DFT results

With r2SCAN+rVV10, we obtain for amorphous Si0.606C0.394:H (6 at.% H, 2.329 g/cm3) (remark: a learned potential made the glass) a vibrational entropy at 300 K of 1.52 k_B per atom and a zero-point energy of 95.9 meV/atom. Calculations on Ir3Ga (I4/mmm) with r2SCAN yield an energy above hull of 67 meV/atom, a cohesive energy of 6.21 eV/atom, a states at Fermi level of 0.45 per eV per atom, an unenhanced Sommerfeld coefficient of 4.20 mJ/(mol K²), a density of 18.96 g/cm³ and a formation energy with spin-orbit coupling of -0.145 eV/atom. With r2SCAN, we obtain for MgAuIn (F-43m) an energy above hull of 0.0 meV/atom, a cohesive energy of 2.97 eV/atom, a states at Fermi level of 0.38 per eV per atom, an unenhanced Sommerfeld coefficient of 2.67 mJ/(mol K²), a density of 8.31 g/cm³ and a formation energy with spin-orbit coupling of -0.484 eV/atom. Calculations on BiGeTe3 (P-31m) with r2SCAN+rVV10 yield an isochoric heat capacity (50 K) of 68.5 J/(mol K), an isochoric heat capacity (100 K) of 100.5 J/(mol K), an isochoric heat capacity (200 K) of 117.0 J/(mol K), an isochoric heat capacity (298 K) of 121.0 J/(mol K), an isochoric heat capacity (600 K) of 124.0 J/(mol K) and an isochoric heat capacity (1000 K) of 124.5 J/(mol K).